* rhombohedral ordered Mg0.5Zn0.5O in R3m: DFT (PBE) volume of the unit cell (hexagonal axes, 12 atoms) 149.3 Å³
* hexagonal BaCaAs2 in P-6m2: r2SCAN meta-GGA volume of the unit cell 126.4 Å³, number of formula units Z 1
* LaGa2Cu3O6 in C2/m: DFT (PBEsol) (remark: doubtful: it relaxed to a cell whose proportions differ from the given one's by over 8%) volume of the unit cell 307.6 Å³, number of formula units Z 2
* orthorhombic Ti5CrMn6 in Immm: DFT (PBEsol) volume of the unit cell 295.0 Å³, number of formula units Z 2, volume per atom 12.29 Å³
* Au2GaAlO4 in P-3m1: HSE06 hybrid DFT volume of the unit cell 92.64 Å³, number of atoms in the cell 8
* hexagonal ferrous sulfide in P6_3/mmc: DFT (PBEsol) volume of the unit cell (Z = 2) 47.38 Å³
* trigonal Cs3SeS2 in P31m: r2SCAN+rVV10 volume of the unit cell 481.8 Å³, number of atoms in the cell 12, volume per atom 40.15 Å³
* triclinic NiZr2O5 in P-1: r2SCAN+U volume of the unit cell (Z = 8) 721.9 Å³
* Mn2AuPdNi4 in Pmmm: DFT (PBEsol) volume of the unit cell 98.73 Å³, number of atoms in the cell 8
* MgHg4S2Se3 in R3m: SevenNet-0 (machine-learned potential) volume of the unit cell (hexagonal axes, 30 atoms) 853.4 Å³
* rhombohedral KYF2I2 in R3m: PBE+D3(BJ) volume of the unit cell (hexagonal axes, Z = 3) 488.8 Å³, volume per atom 27.16 Å³
* rhombohedral SrNbO3 in R-3m: r2SCAN meta-GGA volume of the unit cell (hexagonal axes, 15 atoms) 197.5 Å³, volume per atom 13.17 Å³
* monoclinic HNiO2 in C2/m: PET-OMat-S (machine-learned potential) (remark: doubtful: this method may have relaxed the cell to another structure than the given one) volume of the unit cell 134.8 Å³, number of formula units Z 4, volume per atom 8.424 Å³
* orthorhombic SnO·2H2O in Cmc2_1: r2SCAN+rVV10 volume of the unit cell (32 atoms) 349.4 Å³, volume per atom 10.92 Å³
* rhombohedral ordered CdS0.2Te0.8 in R3m: DFT-LDA volume of the unit cell (hexagonal axes, 30 atoms) 948.5 Å³
* orthorhombic zirconium diantimonide in Pnnm: r2SCAN meta-GGA volume of the unit cell 594.5 Å³, number of atoms in the cell 24
* tetragonal PtGaSi in P4/nmm: DFT (PBEsol) volume of the unit cell 99.33 Å³, number of atoms in the cell 6
* Ti2S3Te in P3m1: PBE+D3(BJ) volume of the unit cell (6 atoms) 119.6 Å³, volume per atom 19.93 Å³
* monoclinic NaNiCo3O8 in C2/m: r2SCAN+U volume of the unit cell 304.2 Å³, number of formula units Z 2
* LaBiTe3 in R3m: optB86b-vdW volume of the unit cell (hexagonal axes, 15 atoms) 547.2 Å³
* orthorhombic GdNiIn2 in Cmcm: r2SCAN meta-GGA volume of the unit cell 334.2 Å³, number of atoms in the cell 16, volume per atom 20.89 Å³
* monoclinic potassium fluoroselenite in P2_1/m: OFR2 volume of the unit cell (10 atoms) 177.3 Å³, volume per atom 17.73 Å³
* hexagonal Nd5Ge3N in P6_3/mcm: r2SCAN meta-GGA volume of the unit cell (18 atoms) 445.1 Å³, volume per atom 24.73 Å³
* trigonal Ta7V12WS38 in P3: r2SCAN meta-GGA volume of the unit cell 1128 Å³, number of atoms in the cell 58